Computed values

At the PET-OMat-S (machine-learned potential) level, PdAu6Ga (I4/mmm) shows a formation energy from the elements of -0.13 eV atom⁻¹.
According to DFT (r2SCAN), Mg3RhSn (Cmcm) has a formation energy from the elements of -0.40 eV atom⁻¹.
At the r2SCAN+rVV10 level, Sr6SbAs2P (P21/c) shows a formation energy from the elements of -1.22 eV atom⁻¹.
At the DFT (r2SCAN) level, NiPd6Au2 (Fmmm) shows a formation energy from the elements of -0.03 eV atom⁻¹.
At the r2SCAN+rVV10 level, Sr8As3P2 (Cmmm) shows a formation energy from the elements of -1.18 eV atom⁻¹.
According to MS-PBEl, CoPdSi (P4/nmm) has a formation energy from the elements of -0.51 eV atom⁻¹.
According to DFT (r2SCAN), ZnTi4N3 (P63/mmc) has a formation energy from the elements of -1.55 eV atom⁻¹.
At the DFT (r2SCAN) level, Y3Pd2In2 (Cmmm) shows a formation energy from the elements of -0.81 eV atom⁻¹.
At the r2SCAN+U level, Ni2Fe3P6TeO24 (R3) shows a formation energy from the elements of -2.03 eV atom⁻¹.
At the r2SCAN+rVV10 level, RbCdNpTe3 (P21/m) shows a formation energy from the elements of -1.10 eV atom⁻¹.
According to DFT (r2SCAN), Pd5Cu2Bi (I4/mmm) has a formation energy from the elements of -0.19 eV atom⁻¹.
At the DFT (r2SCAN) level, NbW6Mo3 (P21/m) shows a formation energy from the elements of -0.03 eV atom⁻¹.
At the DFT (r2SCAN) level, Cu2PtGa (Pmmn) shows a formation energy from the elements of -0.33 eV atom⁻¹.
According to HSEsol, Mg4HgAl2Te8 (I-4m2) has a formation energy from the elements of -0.74 eV atom⁻¹.
According to SCAN, LiScS2 (P-3m1) has a formation energy from the elements of -2.05 eV atom⁻¹.
According to r2SCAN+U+rVV10, TlMnGeCl6 (P312) has a formation energy from the elements of -1.14 eV atom⁻¹.
According to DFT (r2SCAN), Y4MgAgAl2 (R-3m) has a formation energy from the elements of -0.36 eV atom⁻¹.
According to r2SCAN+rVV10, LiCuCdSiSe4 (P21/c) has a formation energy from the elements of -0.66 eV atom⁻¹.
According to DFT (r2SCAN), Ti2CrPd (Fm-3m) has a formation energy from the elements of -0.18 eV atom⁻¹.
According to DFT (r2SCAN), BaSrLa2I10 (C2) has a formation energy from the elements of -1.99 eV atom⁻¹.
According to r2SCAN+U, RbPuF4 (Pnma) has a formation energy from the elements of -3.81 eV atom⁻¹.
According to DFT (r2SCAN), YBiAl2O6 (Pmc21) has a formation energy from the elements of -2.94 eV atom⁻¹.
According to DFT (r2SCAN), Y4Mg7Ge6 (C2/m) has a formation energy from the elements of -0.62 eV atom⁻¹.
At the r2SCAN+rVV10 level, YMnSi (P4/nmm) shows a formation energy from the elements of -0.69 eV atom⁻¹.